Simulation summary

Within r2SCAN+rVV10, ZnSb2 [P4_32_12] is found to have a mean Bader basin volume (Zn) of 19.6 Å³ and a mean Bader basin volume (Sb) of 36.2 Å³.

Within DFT-r2SCAN, Sr2Ir4GaGe3 [P-4m2] is found to have a mean Bader basin volume (Sr) of 16.9 Å³, a mean Bader basin volume (Ir) of 23.4 Å³, a mean Bader basin volume (Ga) of 13.7 Å³ and a mean Bader basin volume (Ge) of 15.5 Å³.

HfTi5N6 [C2/m] was studied in DFT-r2SCAN, where its mean Bader basin volume (Hf) equals 10.1 Å³, its mean Bader basin volume (Ti) equals 7.9 Å³ and its mean Bader basin volume (N) equals 11.5 Å³.

Ti4Rh4Pt5 [I4/m] was studied in DFT-r2SCAN, where its mean Bader basin volume (Ti) equals 8.9 Å³, its mean Bader basin volume (Rh) equals 16.6 Å³ and its mean Bader basin volume (Pt) equals 18.1 Å³.

Within r2SCAN+rVV10, La6RhSb2 [P-62m] is found to have a mean Bader basin volume (La) of 27.9 Å³, a mean Bader basin volume (Rh) of 31.1 Å³ and a mean Bader basin volume (Sb) of 39.8 Å³.

Nd2Co3Ga9 [Cmcm] was studied in DFT-r2SCAN, where its mean Bader basin volume (Nd) equals 18.6 Å³, its mean Bader basin volume (Co) equals 14.5 Å³ and its mean Bader basin volume (Ga) equals 15.9 Å³.

Na4LaY3Te8 [R-3m] was studied in r2SCAN+rVV10, where its mean Bader basin volume (Na) equals 10.2 Å³, its mean Bader basin volume (La) equals 22.9 Å³, its mean Bader basin volume (Y) equals 16.6 Å³ and its mean Bader basin volume (Te) equals 49.7 Å³.

Within DFT-r2SCAN, La2AuZn4Al3 [P-4m2] is found to have a mean Bader basin volume (La) of 23.0 Å³, a mean Bader basin volume (Au) of 25.9 Å³, a mean Bader basin volume (Zn) of 20.9 Å³ and a mean Bader basin volume (Al) of 15.0 Å³.